First-principles data

At the DFT (r2SCAN) level, MgSc$_4$Al$_6$O$_{16}$ in P2/c shows a volume of the unit cell (Z = 2) of 602.1 Å³.

At the DFT (r2SCAN) level, Ti$_5$Sn$_3$O in P6$_3$/mcm shows a cell volume (Z = 2) of 299.3 Å³.

According to r²SCAN+rVV10, 3R-Nb$_2$CS$_2$ has a unit cell volume (hexagonal axes) of 239.8 Å³, a number of atoms in the cell of 15 and a volume per atom of 15.99 Å³.

At the DFT (r2SCAN) level, Rh$_2$Al$_3$ in P$\bar{3}$m1 shows a unit-cell volume (Z = 1) of 76.35 Å³ and a volume per atom of 15.27 Å³.

At the DFT-PBEsol level, MgHf3N in Pm-3m shows a unit cell volume (Z = 1) of 86.30 Å³.

According to r²SCAN+U, CuNi$_2$AsO$_6$ in P1 has a unit cell volume of 96.00 Å³ and a number of atoms in the cell of 10.

At the MEAM (force field) level, MnFeNi in P3m1 shows a unit-cell volume (Z = 1) of 35.24 Å³ and a volume per atom of 11.75 Å³.

At the DFT (r2SCAN) level, Sc5Al3N8 in R-3m shows a volume of the conventional unit cell (hexagonal axes, 48 atoms) of 492.2 Å³.

At the DFT (r2SCAN) level, CaYAu2Sn2 in P-3m1 shows a volume of the conventional unit cell (6 atoms) of 145.2 Å³.

According to DFT (r2SCAN), ordered Cd$_{0.75}$Mg$_{0.25}$Se$_{0.25}$Te$_{0.75}$ in R3m has a unit cell volume (hexagonal axes, 24 atoms) of 795.1 Å³.

According to DFT-PBEsol, AgS in C2/c has a volume of the conventional unit cell (8 atoms) of 152.0 Å³.

At the PET-MAD-S 1.6 (machine-learned potential) level, CaCdF4 in R-3m shows a cell volume V (hexagonal axes) of 237.9 Å³ and a number of formula units Z of 3.

According to DFT-PBEsol, trizirconium tetranitride (Zr$_3$N$_4$) in Fd$\bar{3}$m has a volume of the unit cell of 750.0 Å³, a number of formula units Z of 8 and a volume per atom of 13.39 Å³.

At the r²SCANh level, brownmillerite barium indium oxide shows a volume of the unit cell (Z = 4) of 608.8 Å³.

At the DFT-PBEsol level, BaHfSe3 in Cmcm shows a volume of the conventional unit cell (20 atoms) of 572.7 Å³.

At the MACE-MPA-0 (machine-learned potential) level, KNaSmNbO$_5$ in P4/nmm shows a conventional cell volume of 280.1 Å³, a number of atoms in the cell of 18 and a volume per atom of 15.56 Å³.

At the HSEsol level, SrMgZn$_2$ in Amm2 shows a volume of the unit cell of 196.0 Å³ and a number of formula units Z of 2.

At the SG4 level, Sn5GeSi3C in Cm shows a cell volume (Z = 2) of 487.7 Å³ and a volume per atom of 24.39 Å³.

At the DFT (r2SCAN) level, BeAl$_2$Te$_4$ in I$\bar{4}$ shows a unit-cell volume (14 atoms) of 408.7 Å³.

According to DFT (LDA), dihafnium nitride (Hf$_2$N) in I4$_1$/amd has a cell volume V of 178.7 Å³ and a number of formula units Z of 4.

According to DFT-PBEsol, PtCuAl$_2$ in P$\bar{3}$m1 has a unit-cell volume of 63.75 Å³ and a number of formula units Z of 1.

According to PET-OMAD-S+D3(BJ) (machine-learned potential), HfSnS4 in P-3m1 has a volume of the unit cell of 124.2 Å³, a number of atoms in the cell of 6 and a volume per atom of 20.70 Å³.

According to DFT-PBE, Eu$_2$ScTaO$_6$ in P2$_1$/c has a conventional cell volume (Z = 2) of 263.8 Å³ and a volume per atom of 13.19 Å³.

According to DFT (r2SCAN), dimagnesium titanate (Mg$_2$TiO$_4$) in C2/m has a unit cell volume (Z = 2) of 162.2 Å³.